Computed values

GGA-PBEsol gives Ti3HfCN3 (P4/mmm, No. 123) a volume of 10 Å³/atom. HSE06+SOC gives electrons as charge carriers in Ag2BeSiS4 (I-4, No. 82) a Seebeck coefficient at 300 K (doping 1e+18 per cm³) of -323 μV/K, a Seebeck coefficient at 300 K (doping 1e+19 per cm³) of -146 μV/K and a Seebeck coefficient at 300 K (doping 1e+20 per cm³) of -62 μV/K.